First-principles data

Y3SbO7 (Cmcm); r2SCAN meta-GGA; percent a-axis strain at 1% volumetric strain: 0.41; percent change in lattice parameter b per 1% change in volume: 0.31; % change in c per 1% change in cell volume: 0.28
amorphous Hf88Zr12 oxide; r2SCAN+rVV10 (remark: a learned potential made the glass; this method failed its lab check; its conductivities tend to be low); harmonic (Allen-Feldman) thermal conductivity at 600 K: 1.04 W/(m K)
SnCu₄Mn (F-43m, #216); r2SCAN meta-GGA; calculated bandgap: 0.00 eV
Sn₂PSe (R-3m, #166); r2SCAN meta-GGA; CIELAB lightness L*: 86; a*: -5; CIE b*: 1; colour coordinate C* (CIELAB): 5
GaGd (Cmcm, #63); r2SCAN meta-GGA; modulus of elasticity in shear: 40.6 GPa; elastic modulus (E): 101 GPa; lateral contraction ratio ν: 0.25; theoretical density: 7.72 g/cm³; B: 66.3 GPa; universal anisotropic index: 0.89
Ga₂MnMg₆, film, in (10-10) orientation,, about 14 Å thick (on the ordered crystal's own axes); HSE12s (remark: not the ground state); D(E) averaged from about 0.2 eV below to about 0.2 eV above E_F: 0.408 states/eV per atom; spin polarisation in the vicinity of the Fermi level: 1.38 %; largest single-site spin moment (m_max): 4.538 Bohr magnetons
AlCoFe₂ (Pmmm, #47); r2SCAN meta-GGA; bulk modulus: 162 GPa
Hf₄BN₂ (Cmcm, #63); HISS; D(E) averaged from about 0.4 eV below to about 0.4 eV above E_F: 0.226 states/eV per atom
Zn₇CdS₇Se (P3m1, #156); SCAN; photon energy at which the absorption coefficient reaches 10 μm⁻¹: 3.536 eV; reflectance at 589 nm: 19.31 %; n at 589 nm: 2.568; imaginary refractive index (589 nm): 0.031; n at 193 nm: 2.834; imaginary refractive index (193 nm): 2.107
LiAlP2Se6 (P-31c); HSE06+D3; magnetic moment: 0.00 Bohr magnetons per atom
CuGeSiP₃ (Cm, #8); r2SCAN meta-GGA; formation energy: -0.20 eV atom⁻¹
VTi₂Si₃ (Amm2, #38); HSE06 hybrid DFT; minimum optical phonon frequency ω_min at the Γ point (imaginary modes negative): 172.4 1/cm
Cs3In2I7 (I4/mmm); r2SCAN+rVV10; reflectance at a wavelength of 450 nm: 13 %; reflectance at a wavelength of 550 nm: 13 %; reflectance at a wavelength of 633 nm: 9 %; reflectance at a wavelength of 650 nm: 9 %
FeLi₆N₄ (P4₂/nmc, #137); r2SCAN meta-GGA; hull distance: 0.0 meV/atom; crystal binding energy relative to isolated atoms: 3.53 eV atom⁻¹; theoretical density: 2.57 g/cm³
Zn₂CuPd₆ (Fmmm, #69); r2SCAN meta-GGA; mean Pd Bader volume: 15.8 Å3; mean Cu Bader volume: 10.9 Å3; mean Zn Bader volume: 10.6 Å3
tetragonal TiAl(101)/trirutile Bi₂MgO₆(100) Schottky contact, coincidence cell 2; r2SCAN+rVV10 with HSE06 band edges (remark: this method failed a lab check: a barrier's change between two metals on one substrate); Schottky barrier height for electrons: -0.713 eV; Schottky barrier height for holes: 1.78 eV
AgLaSrTe₂S (Cmcm, #63), n-type carriers; r2SCAN with spin–orbit coupling; Seebeck coefficient α for a doping density of 1e+18/cm³ at 300 K: -440 μV/K; Seebeck coefficient α for a doping density of 1e+19/cm³ at 300 K: -247 μV/K; Seebeck coefficient α for a doping density of 1e+20/cm³ at 300 K: -89 μV/K; Seebeck coefficient α for a doping density of 1e+21/cm³ at 300 K: -27 μV/K
Nb₂ScO₆ (P2₁/c, #14); r2SCAN meta-GGA; average partial charge on scandium by Bader partitioning: 2.13 e; average partial charge on niobium by Bader partitioning: 2.73 e; average partial charge on oxygen by Bader partitioning: -1.26 e
Fe₈TmSi₄ (I4/mmm, #139); r2SCAN meta-GGA (remark: 4f levels left out); calculated bandgap: 0.00 eV
AlGaN₂(000-1)/Pt₇Cu interface; r2SCAN with HSE06 band edges (remark: this method failed its lab check); Schottky barrier height for electrons: 1.84 eV; Schottky barrier height for holes: 2.34 eV
hexagonal Bi₂Ge₂Te₅; HSE06 hybrid DFT (remark: without spin-orbit coupling); calculated bandgap: 0.91 eV
NaK₄At₅ (R-3m, #166), (11-20)-oriented surface, 7.5 Å film; HSEsol; VBM depth below vacuum: 5.62 eV
ScGeTe₄ (Cmc2₁, #36); Boltzmann equation in r2SCAN+D4 (remark: without scattering by electrons; metallic, and in good metals electrons carry most of the heat; the lattice part leaves out scattering by electrons, so may be too high); κ_l,avg (300 K, phonon BTE, r2SCAN): 1.58 W/(m K); κ_lat along the lowest-conductivity axis (T = 300 K, r2SCAN+rVV10): 0.467 W/(m K); lattice thermal conductivity anisotropy ratio κ_max/κ_min at 300 K (BTE, r2SCAN): 6.96
IrSc₂ (Fd-3m, #227), Ru substitutional on Ir, 1 in 8; AM05 (remark: doubtful: it includes the strain energy of another functional's geometry); substitution energy E_sub: 1.10 eV